Task: estimate the r²SCAN+rVV10 result for the 119Sn Mössbauer spectrum of K2 Ra1 Sn1 Te4 (I-42m, #121).
Answer: Sn isomer shift relative to CaSnO3 or SnO2 1.78 mm/s, Sn Mössbauer ΔEQ -0.05 mm/s, EFG Vzz (Sn) 0.60 ×10²¹ V/m² and (Vxx − Vyy)/Vzz at the Sn site 0.00

Task: estimate the r²SCAN result for Ra2BiScO6 (Fm-3m).
Answer: highest-frequency O NQR line 1.83 MHz

Q: What does HSE06 give for CsRb3F8 (Immm)?
A: The V/N is 20.2 Å³ per atom.

Q: What does r²SCAN give for La1 O2 S1 Sc1 (P4mm, #99)?
A: The min. optical phonon freq. at Γ (imag. as negative) is 175.1 cm^-1, the direction-averaged optical dielectric constant is 4.665, the mean phonon thermal conductivity κph at a temperature of 300 K is 16.56 W m-1 K-1, the phonon thermal conductivity κph in the plane normal to c at 300 K is 18.78 W m-1 K-1, the isotopically pure lattice thermal conductivity κ_pure at 300 K, averaged over x, y and z is 16.61 W m-1 K-1 and the long-wavelength index of refraction (isotropic average) is 2.160.

Q: What does r²SCAN+rVV10 with HSE06 band edges give for the Pa-3 PdAs2(110)/R-3m NaInSe2(10-14) interface (remark: this method failed a lab check: a barrier's change between two metals on one substrate)?
A: The Schottky barrier Φn is 0.192 eV and the Schottky barrier Φp is 1.59 eV.

Q: What does r²SCAN+rVV10 give for Ga2 Ge1 Na2 Se6 (Fdd2, #43)?
A: The size of the Ga NMR quadrupolar coupling CQ is 12.5 MHz, the highest-frequency Ga NQR line is 6.83 MHz, the EFG Vzz (Ge) is -1.35 ×10²¹ V/m², the (Vxx − Vyy)/Vzz at the Ge site is 0.11, the size of the Ge NMR quadrupolar coupling CQ is 6.38 MHz and the highest-frequency Ge NQR line is 1.06 MHz.

Task: estimate the r²SCAN result for In1 Nb2 S4 (Imm2, #44).
Answer: N_5s(EF) of In in states/(eV·In atom) 0.039, N_5p(EF) of In in states/(eV·In atom) 0.047, N_4d(EF) of Nb in states/(eV·Nb atom) 0.97 and N_3p(EF) of S in states/(eV·S atom) 0.10

Q: What does r²SCAN+rVV10 give for Cd4SeS3 (R3m)?
A: The density-of-states mass of conduction electrons is 0.14 m_0, the Nc at 300 K is 1.3e+18 cm⁻³, the energy separation between the two lowest conduction bands is 1.42 eV, the effective mass of holes is 1.0 m_0, the hole density-of-states effective mass is 2.2 m_0 and the effective density of states at the valence band edge at 300 K is 8.1e+19 cm⁻³.

Q: What does PBEsol give for La2SnN2Se2 (I4/mmm)?
A: The elastic stiffness constant C33 is 128.7 GPa, the elastic stiffness constant C44 is 39.97 GPa, the VRH Poisson's ratio is 0.255, the vL (polycrystal) is 4.904 km s⁻¹, the vt (polycrystal) is 2.811 km s⁻¹ and the ΘD (elastic) is 345.8 K.

Task: estimate the PBEsol result for Pd1 Pt1 Rb4 Se4 (C2/m, #12).
Answer: electron effective mass 0.63 m_0

Q: What does r²SCAN give for Ag2 O7 S2 (C2/m, #12)?
A: The average partial charge on silver by Bader partitioning is 0.81 e, the average partial charge on sulfur by Bader partitioning is 4.02 e and the average partial charge on oxygen by Bader partitioning is -1.38 e.

In experiments on NiAl (Pm-3m), the shear modulus is 71.5 GPa (B2, 298 K) and the Young's modulus is 188 GPa (polycrystal, 298 K).
Task: estimate the r²SCAN result for B2 NiAl.
Answer: shear modulus μ 84 GPa and Young modulus 218 GPa